Calculations on NbBi<sub>12</sub>O<sub>20</sub> (I23) with r2SCAN (remark: without LO-TO splitting) yield a highest zone-center phonon frequency of 789 cm-1. Calculations on MgBaOPo (P6<sub>3</sub>mc) with PBEsol+D3(BJ)-ATM+SOC (remark: without LO-TO splitting) yield a highest zone-center phonon frequency of 624 cm-1. With PET-OMat-S (machine-learned potential), we obtain for NiIrW<sub>2</sub> (Pmm2) (-1.5% uniaxial strain along [100]) (remark: without LO-TO splitting) a highest zone-center phonon frequency of 222 cm-1. Calculations on Cs<sub>4</sub>PI (R-3m) with HSE06 (remark: without LO-TO splitting) yield a highest zone-center phonon frequency of 178 cm-1. Calculations on Ba5As2O2 (Ima2) with r²SCAN+rVV10 (remark: without LO-TO splitting) yield a highest zone-center phonon frequency of 371 cm-1. Calculations on Ni<sub>9</sub>Co<sub>2</sub>Fe (P4/mmm) with SevenNet-0 (machine-learned potential) (remark: without LO-TO splitting) yield a highest zone-center phonon frequency of 296 cm-1. Calculations on AlFeY<sub>2</sub>O<sub>6</sub> (P2<sub>1</sub>/c) with r²SCAN+U (remark: without LO-TO splitting) yield a highest zone-center phonon frequency of 697 cm-1. Calculations on Pd<sub>4</sub>Mn (I4/m) with r2SCAN (remark: without LO-TO splitting) yield a highest zone-center phonon frequency of 198 cm-1.